First-principles data

Rb3AuO (P63/mmc) was studied in r2SCAN+rVV10, where its ΔE_hull equals 19 meV atom⁻¹, its cohesive energy (E_coh) equals 2.59 eV per atom, its density equals 4.94 g/cm3 and its energy of formation including the spin-orbit interaction equals -0.732 eV per atom.
Within r2SCAN, a (001) slab of ytterbium(II) bromide (YbBr₂) (Pnnm, orthorhombic) (10.6 Å thin film) is found to have a surface energy per unit area of 0.5 J/m².
Within r2SCAN+rVV10, I4/mcm Co2B(101) on P-6m2 WN(0001) is found to have a work of separation per unit area of 6.27 J/m², a shortest interfacial contact distance of 2.24 Å and a contact potential difference of -0.796 eV.
Hᵢ in Mg₃TeSe₂ (Cc, monoclinic) (Δμ at the growth limit of lowest defect ΔH_f) was studied in r2SCAN+rVV10 with HSE06 band edges, where its formation energy in the +1 charge state with the Fermi level at the valence band maximum equals 0.55 eV and its formation energy in the -1 charge state with the Fermi level at the valence band maximum equals 3.50 eV.
antiperovskite Er₃AlC was studied in r2SCAN, where its modulus of rigidity equals 75.2 GPa, its Young's modulus E equals 176 GPa, its ν equals 0.17, its density equals 8.08 g/cm3, its B equals 89.9 GPa and its universal elastic anisotropy (A_U) equals 0.04.
BaInBi2 (C2/c) was studied in r2SCAN+rVV10, where its 11 component of the elastic stiffness tensor in Voigt notation equals 43.9 GPa, its 12 component of the elastic stiffness tensor in Voigt notation equals 25.2 GPa, its 13 component of the elastic stiffness tensor in Voigt notation equals 15.5 GPa, its 22 component of the elastic stiffness tensor in Voigt notation equals 51.1 GPa, its 23 component of the elastic stiffness tensor in Voigt notation equals 16.0 GPa and its 33 component of the elastic stiffness tensor in Voigt notation equals 75.8 GPa.
rhombohedral PdCoO₂(01-12) grown on tetragonal AgAlS₂(101) was studied in r2SCAN+rVV10, where its shortest interfacial contact distance equals 1.79 Å and its interfacial dipole equals -0.35 eV.
CuMn(PO₄)₂ (P2₁/m, monoclinic) (temp. 300 K) was studied in r2SCAN+U, where its a-axis κ_ph within one 100 nm crystallite equals 1.2 W/(m K), its lattice thermal conductivity along the b axis within a single 100 nm grain equals 4.0 W/(m K) and its c-axis κ_ph within one 100 nm crystallite equals 2.7 W/(m K).
CsIBr6 (C2/m) was studied in r2SCAN+rVV10, where its m_h* (22° from c*) equals 0.40 m_0, its b-axis hole effective mass equals 0.62 m_0 and its m_h* at 8° from [10−1] equals 4.7 m_0.
YAgSnS₄ (Imma, orthorhombic) was studied in r2SCAN (remark: without LO-TO splitting), where its highest phonon wavenumber at q = 0 (without LO–TO splitting) equals 330 cm^-1.
Within r2SCAN, ZrTiCSb (P-3m1, trigonal) is found to have a modulus of rigidity of 50.2 GPa, a Young's modulus E of 135 GPa, a ν of 0.34, a density of 6.88 g/cm3, a B of 141 GPa and a universal elastic anisotropy (A_U) of 2.6.
Pt₇Ni (Fm-3m, cubic) (-1% strain applied along the [111] axis) was studied in PBEsol+DMFT, where its largest screened d-shell local moment in the paramagnetic phase equals 0.770 μB and its largest instantaneous d-electron local moment equals 1.053 μB.